Computed values

With r2SCAN+rVV10, we obtain for KBa4Sb3O [I4/mcm] a S_vib(50 K) of 77.4 J/(mol K), a S_vib(100 K) of 183.6 J/(mol K), a S_vib(200 K) of 320.4 J/(mol K), a S_vib(298 K) of 405.9 J/(mol K), a S_vib(600 K) of 559.8 J/(mol K) and a S_vib(1000 K) of 674.1 J/(mol K). Calculations on BaCu4Sn2 [I4/mcm] with r2SCAN yield an energy above the ground-state hull of 72 meV/atom, a cohesive energy of 3.67 eV per atom, a density of states at the Fermi energy of 0.33 per eV per atom, a bare Sommerfeld coefficient of 5.46 mJ/(mol K²), a density ρ of 7.71 g/cm³ and a SOC-corrected formation energy of -0.225 eV per atom. Calculations on CsRbIn2Pb2 [P4mm] with r2SCAN yield an energy above the ground-state hull of 8 meV/atom, a cohesive energy of 2.29 eV per atom, a density of states at the Fermi energy of 0.23 per eV per atom, a bare Sommerfeld coefficient of 3.18 mJ/(mol K²), a density ρ of 6.10 g/cm³ and a SOC-corrected formation energy of -0.336 eV per atom. Calculations on BiInO4 [Cmmm] with r2SCAN yield an energy above the ground-state hull of 27 meV/atom, a cohesive energy of 3.97 eV per atom, a density of states at the Fermi energy of 0.014 per eV per atom, a bare Sommerfeld coefficient of 0.18 mJ/(mol K²), a density ρ of 8.03 g/cm³ and a SOC-corrected formation energy of -1.220 eV per atom. Calculations on Co2Ge [Pnma] (+1.6% strain applied along the [010] axis) with PBEsol+DMFT yield an electronic specific heat coefficient of 19.929 mJ/(mol K²). Calculations on RbRh3O6 [C2/m] with PBEsol+DMFT yield an electronic specific heat coefficient of 27.95 mJ/(mol K²). Calculations on amorphous Ga19Si11Te51Se19 with r2SCAN+rVV10 (remark: a learned potential made the glass) yield a S_vib at T = 300 K of 5.15 k_B per atom and a vibrational zero-point energy of 26.3 meV/atom. Calculations on Zr2ZnAl3 [P6_3/mmc] with r2SCAN yield an energy above the ground-state hull of 16 meV/atom, a cohesive energy of 4.50 eV per atom, a density of states at the Fermi energy of 0.50 per eV per atom, a bare Sommerfeld coefficient of 7.08 mJ/(mol K²) and a density ρ of 5.26 g/cm³. With r2SCAN, we obtain for BaCa2Mg2 [P4/mbm] an energy above the ground-state hull of 48 meV/atom, a cohesive energy of 1.96 eV per atom, a density of states at the Fermi energy of 0.90 per eV per atom, a bare Sommerfeld coefficient of 10.55 mJ/(mol K²) and a density ρ of 2.42 g/cm³. With r2SCAN+rVV10, we obtain for Cs4U3PuS8 [R-3m] an energy above the ground-state hull of 0.0 meV/atom, a cohesive energy of 4.91 eV per atom, a density of states at the Fermi energy of 0.18 per eV per atom, a bare Sommerfeld coefficient of 6.6 mJ/(mol K²) and a density ρ of 6.03 g/cm³. Calculations on LaMnFeSi2 [I-4m2] with r2SCAN yield an energy above the ground-state hull of 24 meV/atom, a cohesive energy of 4.78 eV per atom, a density of states at the Fermi energy of 0.20 per eV per atom, a bare Sommerfeld coefficient of 2.35 mJ/(mol K²) and a density ρ of 5.74 g/cm³. With r2SCAN+rVV10, we obtain for 2H-NbSe2 [P63/mmc] a S_vib(50 K) of 8.4 J/(mol K), a S_vib(100 K) of 30.0 J/(mol K), a S_vib(200 K) of 69.0 J/(mol K), a S_vib(298 K) of 96.0 J/(mol K), a S_vib(600 K) of 146.4 J/(mol K) and a S_vib(1000 K) of 184.2 J/(mol K). When it is measured, the standard entropy is 103.5 J/(mol K) (298.15 K).